r2SCAN+rVV10 and r2SCAN gives BiScS$_{2}$ (P1, #1) a strongest infrared line of 233 cm-1, a strongest infrared line's intensity of 685 km/mol, a total infrared intensity of 2775 km/mol and a highest polar longitudinal frequency of 384 cm-1.
r2SCAN+U and HSE06 gives CeOCl (P4/nmm, #129) a strongest infrared line of 294 cm-1, a strongest infrared line's intensity of 1243 km/mol, a total infrared intensity of 1901 km/mol and a highest polar longitudinal frequency of 541 cm-1.
r2SCAN+rVV10 and r2SCAN gives hexahydroborite (Ca[B(OH)$_{4}$]$_{2}$·2H$_{2}$O) a strongest infrared line of 3267 cm-1, a strongest infrared line's intensity of 5389 km/mol, a total infrared intensity of 24354 km/mol and a highest polar longitudinal frequency of 3601 cm-1.
r2SCAN+U and HSE06 gives Ba3Fe3TaSi2O14 (P321) a strongest infrared line of 542 cm-1, a strongest infrared line's intensity of 4430 km/mol, a total infrared intensity of 20638 km/mol and a highest polar longitudinal frequency of 1014 cm-1.
r2SCAN+U and HSE06 predicts that GaCr(BO3)2 (R-3) has a strongest infrared line of 1239 cm-1, a strongest infrared line's intensity of 5429 km/mol, a total infrared intensity of 9090 km/mol and a highest polar longitudinal frequency of 1412 cm-1.
r2SCAN+U and HSE06 gives CrVAsO$_{6}$ (P4$_{2}$nm, #102) a strongest infrared line of 478 cm-1, a strongest infrared line's intensity of 3451 km/mol, a total infrared intensity of 11287 km/mol and a highest polar longitudinal frequency of 825 cm-1.
r2SCAN+U+rVV10 and HSE06 gives MoOF3 (Cm) a strongest infrared line of 499 cm-1, a strongest infrared line's intensity of 564 km/mol, a total infrared intensity of 3288 km/mol and a highest polar longitudinal frequency of 960 cm-1.
r2SCAN+U and HSE06 gives Li$_{2}$CrCl$_{4}$ (C2/m, #12) a strongest infrared line of 52 cm-1, a strongest infrared line's intensity of 419 km/mol, a total infrared intensity of 1767 km/mol and a highest polar longitudinal frequency of 372 cm-1.
DFT-r2SCAN gives Rb$_{2}$KHoF$_{6}$ (P2$_{1}$/c, #14) a strongest infrared line of 376 cm-1, a strongest infrared line's intensity of 314 km/mol, a total infrared intensity of 1773 km/mol and a highest polar longitudinal frequency of 441 cm-1.
r2SCAN+rVV10 and r2SCAN gives Ba$_{2}$ZnSbP (P2$_{1}$/m, #11) a strongest infrared line of 342 cm-1, a strongest infrared line's intensity of 576 km/mol, a total infrared intensity of 1901 km/mol and a highest polar longitudinal frequency of 370 cm-1.
DFT-r2SCAN predicts that BaReH$_{9}$ (P6$_{3}$/mmc, #194) has a strongest infrared line of 1866 cm-1, a strongest infrared line's intensity of 1654 km/mol, a total infrared intensity of 5166 km/mol and a highest polar longitudinal frequency of 2095 cm-1.
r2SCAN+U and HSE06 gives clinopyroxene CaNiGe$_{2}$O$_{6}$ a strongest infrared line of 764 cm-1, a strongest infrared line's intensity of 958 km/mol, a total infrared intensity of 5769 km/mol and a highest polar longitudinal frequency of 877 cm-1.
r2SCAN and HSE06 predicts that SrPtIrO$_{6}$ (P312, #149) has a strongest infrared line of 526 cm-1, a strongest infrared line's intensity of 3560 km/mol, a total infrared intensity of 7020 km/mol and a highest polar longitudinal frequency of 672 cm-1.
DFT-r2SCAN gives ZnTa2O6 (P42/mnm) a strongest infrared line of 204 cm-1, a strongest infrared line's intensity of 3736 km/mol, a total infrared intensity of 13900 km/mol and a highest polar longitudinal frequency of 881 cm-1.
r2SCAN+rVV10 and r2SCAN predicts that C$_{4}$H$_{4}$AgF$_{4}$N$_{2}$NbO (Cmce, #64) has a strongest infrared line of 692 cm-1, a strongest infrared line's intensity of 1515 km/mol, a total infrared intensity of 4671 km/mol and a highest polar longitudinal frequency of 3235 cm-1.
DFT-r2SCAN predicts that MgAgAs-type LuNiSb has a strongest infrared line of 189 cm-1, a strongest infrared line's intensity of 314 km/mol, a total infrared intensity of 357 km/mol and a highest polar longitudinal frequency of 203 cm-1.